Calculated properties

Q: What does DFT (PBEsol) give for a sheet of NbSe2Cl2 (-1% uniaxial strain in its plane, at right angles to a shortest lattice vector)?
A: The E_strain is 0.548 meV per atom and the in-plane uniaxial stress (+ tensile, − compressive) is -0.507 N/m.

Task: estimate the DFT-LDA result for Ag2HgGeSSe3 [Cm] (+1% biaxial strain in the (001) plane).
Answer: E_strain 0.680 meV per atom and avg. in-plane stress (+ = tension) 0.448 GPa

Task: estimate the SevenNet-l3i5 (machine-learned potential) result for Ni8Sn [I4/mmm] (+1.5% biaxial strain in the (001) plane).
Answer: E_strain 2.899 meV per atom and avg. in-plane stress (+ = tension) 2.540 GPa

Task: estimate the DFT (PBEsol) result for vacancy-ordered double perovskite Cs2TeBr6 (+0.75% uniaxial strain along [001]).
Answer: E_strain 0.052 meV per atom and σ (uniaxial, tension positive) 0.095 GPa

Q: What does r2SCAN meta-GGA give for orthorhombic Sn2PbBaO6 [Pmm2] (-1.5% biaxial strain in the (010) plane)?
A: The E_strain is 7.190 meV per atom and the avg. in-plane stress (+ = tension) is -5.192 GPa.

Task: estimate the HSE06 hybrid DFT result for trigonal Cu2MgBaP2 [P-3m1] (+1% biaxial strain in the (11-20) plane, other dimensions held).
Answer: E_strain 1.989 meV per atom and avg. in-plane stress (+ = tension) 1.656 GPa

Task: estimate the HSE06 hybrid DFT result for Sr2Cu2O5 [Pbam] (-3% uniaxial strain along [001], other dimensions held).
Answer: E_strain 9.988 meV per atom and σ (uniaxial, tension positive) -9.034 GPa

Q: What does PET-OMat-S (machine-learned potential) give for orthorhombic Nb2HfP [Cmcm] (+4.5% biaxial strain in the (001) plane, other dimensions held)?
A: The E_strain is 71.36 meV per atom and the avg. in-plane stress (+ = tension) is 13.07 GPa.

Q: What does TPSS give for rock-salt ZnO (+1% uniaxial strain along [001], other dimensions held)?
A: The E_strain is 0.015 meV per atom and the σ (uniaxial, tension positive) is 2.517 GPa.

Task: estimate the PET-OMat-S (machine-learned potential) result for Ti3Si4C7 [R3m] (-2% biaxial strain in the (10-10) plane).
Answer: E_strain 11.64 meV per atom and avg. in-plane stress (+ = tension) -8.182 GPa

Task: estimate the r2SCAN meta-GGA result for MgZnO2 [P-4m2] (-1.5% biaxial strain in the (001) plane).
Answer: E_strain 1.973 meV per atom and avg. in-plane stress (+ = tension) -1.823 GPa

Task: estimate the PET-MAD-S 1.6 (machine-learned potential) result for Cu4Si [I4/m] (+2.25% uniaxial strain along [001], other dimensions held).
Answer: E_strain 3.043 meV per atom and σ (uniaxial, tension positive) 3.528 GPa

Q: What does DFT-LDA give for cubic AlN [F-43m] (-3% uniaxial strain along [110])?
A: The E_strain is 10.16 meV per atom and the σ (uniaxial, tension positive) is -10.58 GPa.

Task: estimate the r2SCAN meta-GGA result for tetragonal HfZnCu2S4 [I-42m] (+0.8% biaxial strain in the (001) plane).
Answer: E_strain 0.657 meV per atom and avg. in-plane stress (+ = tension) 0.665 GPa

Q: What does r2SCAN+D3(BJ) give for monoclinic ZrHf2SSe5 [Cm] (-1% biaxial strain in the (001) plane)?
A: The E_strain is 2.332 meV per atom and the avg. in-plane stress (+ = tension) is -1.527 GPa.

Q: What does DFT (PBEsol) give for wurtzite BeO [P63mc] (+1.8% shear strain between [0001] and [1-100])?
A: The E_strain is 0.959 meV per atom and the τ is 2.463 GPa.

Q: What does PET-OMat-S (machine-learned potential) give for trigonal VTiHfN3 [P3m1] (-1.6% biaxial strain in the (0001) plane)?
A: The E_strain is 5.885 meV per atom and the avg. in-plane stress (+ = tension) is -5.774 GPa.

Task: estimate the DFT-LDA result for 10H-ZnS [P63mc] (-2.4% biaxial strain in the (0001) plane).
Answer: E_strain 11.94 meV per atom and avg. in-plane stress (+ = tension) -4.389 GPa

Task: estimate the r2SCAN meta-GGA result for monoclinic TaBiBa2O6 (+1.5% biaxial strain in the (010) plane).
Answer: E_strain 4.921 meV per atom and avg. in-plane stress (+ = tension) 3.471 GPa

Q: What does SCAN give for tetragonal ordered Ge0.5Si0.5O2 [P-421m] (+1.6% biaxial strain in the (001) plane, other dimensions held)?
A: The E_strain is 6.613 meV per atom and the avg. in-plane stress (+ = tension) is 8.341 GPa.

Task: estimate the r2SCAN meta-GGA result for tetragonal HfSiSe [P4/nmm] (-1% biaxial strain in the (100) plane).
Answer: E_strain 2.638 meV per atom and avg. in-plane stress (+ = tension) -2.296 GPa

Q: What does PET-OMAD-S (machine-learned potential) give for rhombohedral NiBiO3 [R3c] (+2% uniaxial strain along [0001])?
A: The E_strain is 1.787 meV per atom and the σ (uniaxial, tension positive) is 2.750 GPa.

Q: What does DFT (PBEsol) give for tetragonal NbZnAgO4 [I-4] (-0.75% biaxial strain in the (001) plane)?
A: The E_strain is 0.237 meV per atom and the avg. in-plane stress (+ = tension) is -0.249 GPa.

Q: What does SevenNet-l3i5 (machine-learned potential) give for Fe2PtPd [P4/mmm] (+1.6% biaxial strain in the (001) plane)?
A: The E_strain is 3.996 meV per atom and the avg. in-plane stress (+ = tension) is 2.686 GPa.

Q: What does PET-MAD-S 1.6 (machine-learned potential) give for orthorhombic Sn4Cu [Ccce] (+2% uniaxial strain along [010], other dimensions held) (remark: doubtful)?
A: The E_strain is 2.845 meV per atom and the σ (uniaxial, tension positive) is 1.830 GPa.

Task: estimate the rVV10 result for trigonal LaH2I [P-3m1] (+5.4% shear strain between [11-20] and [0001]).
Answer: E_strain 1.683 meV per atom and τ 0.415 GPa

Task: estimate the DFT (PBEsol) result for Zn4AsPN6 [Cm] (+2% biaxial strain in the (010) plane, other dimensions held).
Answer: E_strain 11.08 meV per atom and avg. in-plane stress (+ = tension) 7.805 GPa

Task: estimate the DFT (PBEsol) result for tetragonal AuCl [I41/amd] (+3% biaxial strain in the (001) plane, other dimensions held).
Answer: E_strain 3.844 meV per atom and avg. in-plane stress (+ = tension) 0.879 GPa

Q: What does r2SCAN meta-GGA give for orthorhombic ordered In0.8Al0.2N [Imm2] (+2.4% uniaxial strain along [010], other dimensions held)?
A: The E_strain is 6.882 meV per atom and the σ (uniaxial, tension positive) is 6.258 GPa.

Task: estimate the MACE-MPA-0 (machine-learned potential) result for rhombohedral BiPbCa2O6 [R3] (-0.5% biaxial strain in the (10-10) plane).
Answer: E_strain 0.356 meV per atom and avg. in-plane stress (+ = tension) -0.770 GPa

Q: What does DFT (PBEsol) give for triclinic Ga3In3NP4As [P1] (+1.5% biaxial strain in the (010) plane, other dimensions held)?
A: The E_strain is 5.449 meV per atom and the avg. in-plane stress (+ = tension) is 2.659 GPa.

Task: estimate the MACE-MPA-0+D3(BJ) (machine-learned potential) result for HfZr2TiO8 [Pm] (+1% biaxial strain in the (001) plane).
Answer: E_strain 1.116 meV per atom and avg. in-plane stress (+ = tension) 0.874 GPa